Simulation summary

Q: What does r2SCAN+rVV10 give for Fm-3m Rb2O(110) on Pm-3m Ca3SnO(110)?
A: The work of separation per unit area is 1.13 J m-2, the shortest interatomic distance across the interface is 2.19 Å and the interfacial dipole shift is -1.85 eV.

Q: What does r2SCAN+rVV10 give for P-3m1 Tm2O2S(0001) covered by P4_12_12 TeO2(110)?
A: The work of separation per unit area is 0.76 J m-2, the shortest interatomic distance across the interface is 2.23 Å and the interfacial dipole shift is -0.32 eV.

Q: What does r2SCAN+rVV10 give for Cmcm HfGe2(010) on Pnma SrZrO3(010) (remark: this method failed a lab check: work of separation)?
A: The work of separation per unit area is 1.45 J m-2.

Task: estimate the r2SCAN+rVV10 result for Pm-3m YAg(111) covered by Fm-3m Ni(111).
Answer: work of separation per unit area 2.96 J m-2, shortest interatomic distance across the interface 2.55 Å and contact potential Vc 1.38 eV

Task: estimate the r2SCAN+rVV10 result for Pm-3m SrTiO3(110) covered by P-3m1 Ta2C(01-11) (remark: this method failed a lab check: work of separation).
Answer: work of separation per unit area 2.20 J m-2

Q: What does r2SCAN+rVV10 give for the Sr(111)/rutile-structured OsO2(110) interface (remark: this method failed its lab check)?
A: The interface separation energy is 2.93 J m-2, the min(W_sep, 2γ_metal) is 0.86 J m-2 and the contact angle (CA) is 0 deg.

Task: estimate the r2SCAN+rVV10 result for the Tl(0001)/olivine-structured Mg2SiO4(100) interface (remark: this method failed a lab check: a work of adhesion's change between two substrates).
Answer: interface separation energy 0.60 J m-2, min(W_sep, 2γ_metal) 0.60 J m-2 and contact angle (CA) 74 deg

Q: What does r2SCAN+rVV10 give for P4/nmm AcOBr(001) covered by Fm-3m TiN(100) (remark: this method failed a lab check: work of separation)?
A: The work of separation per unit area is 0.433 J m-2.

Task: estimate the r2SCAN+rVV10 result for I-42d ZnSnAs2(110) covered by I-42d AgInSe2(110).
Answer: work of separation per unit interface area 1.22 J m-2, shortest interatomic distance across the interface 2.51 Å and potential step due to the interface dipole 0.22 eV

Task: estimate the r2SCAN+rVV10 result for P-3m1 MgBr2(0001) covered by Fm-3m KBr(100).
Answer: work of separation per unit area 0.170 J m-2, shortest interatomic distance across the interface 3.72 Å and interfacial dipole shift 0.0664 eV

Q: What does r2SCAN+rVV10 give for P4_2/mnm MgSb2O6(100) covered by P4_2/mnm SnO2(100)?
A: The work of separation per unit area is 3.22 J m-2, the shortest interatomic distance across the interface is 2.00 Å and the interfacial dipole shift is -0.00360 eV.

Task: estimate the r2SCAN+rVV10 result for P4/mbm Ta3B2(100) on Fm-3m Li2Te(110) (remark: this method failed a lab check: work of separation).
Answer: work of separation per unit area 1.28 J m-2

Task: estimate the r2SCAN+rVV10 result for C2/m TaSb2(001) covered by I4_1/amd Mo2N(101).
Answer: work of separation per unit area 3.90 J m-2, shortest interatomic distance across the interface 2.47 Å and contact potential Vc -0.02 eV

Task: estimate the r2SCAN+rVV10 result for Pm-3m CsHgF3(100) covered by P6_3mc MgTe(10-10).
Answer: work of separation per unit area 1.78 J m-2, shortest interatomic distance across the interface 1.87 Å and interfacial dipole shift 0.89 eV

Q: What does r2SCAN+rVV10 give for P-6m2 ZrTe(10-11) on P63/mmc Ru(0001)?
A: The work of separation per unit area is 3.45 J m-2, the shortest interatomic distance across the interface is 2.53 Å and the contact potential Vc is -1.86 eV.

Q: What does r2SCAN+rVV10 give for P6/mmm YbSi2(11-20) covered by Fm-3m Ag(110)?
A: The work of separation per unit area is 1.78 J m-2 and the shortest interatomic distance across the interface is 2.42 Å.

Q: What does r2SCAN+rVV10 give for I4/mmm Ba4Sb2O(001) covered by R-3c TeO3(11-20)?
A: The work of separation per unit area is 2.73 J m-2, the shortest interatomic distance across the interface is 2.09 Å and the interfacial dipole shift is 2.90 eV.

Q: What does r2SCAN+rVV10 give for P6_3/mmc ZrNi3(10-10) covered by Fm-3m VN(100)?
A: The work of separation per unit area is 2.54 J m-2, the shortest interatomic distance across the interface is 1.93 Å and the contact potential Vc is -1.28 eV.

Task: estimate the r2SCAN+rVV10 result for I4/mmm MoSi2(001) covered by I-4 Ti3Ge(100).
Answer: work of separation per unit area 3.77 J m-2, shortest interatomic distance across the interface 2.37 Å and contact potential Vc -0.70 eV

Q: What does r2SCAN+rVV10 give for Fm-3m LiCl(100) on I-42d CuBSe2(110)?
A: The work of separation per unit area is 0.218 J m-2, the shortest interatomic distance across the interface is 2.89 Å and the interfacial dipole shift is 0.124 eV.

Q: What does r2SCAN+rVV10 give for R3m MoS2(0001) covered by P-3m1 PtTe2(0001) (remark: this method failed a lab check: work of separation)?
A: The work of separation per unit area is 0.30 J m-2.

Task: estimate the r2SCAN+rVV10 result for Pa-3 SrN2O6(110) covered by F-43m BN(110).
Answer: work of separation per unit area 0.68 J m-2, shortest interatomic distance across the interface 1.50 Å and interfacial dipole shift 1.51 eV

Q: What does r2SCAN+rVV10 give for Pnma TiSi(210) covered by Pbcn Mo2C(010)?
A: The work of separation per unit area is 4.21 J m-2, the shortest interatomic distance across the interface is 2.11 Å and the contact potential Vc is -0.136 eV.

Q: What does r2SCAN+rVV10 give for the Mg(0001)/V-ended aluminium diboride-structured VB2(0001) interface?
A: The interface separation energy is 2.76 J m-2, the min(W_sep, 2γ_metal) is 1.33 J m-2, the contact angle (CA) is 0 deg and the interface distance d_int is 2.40 Å.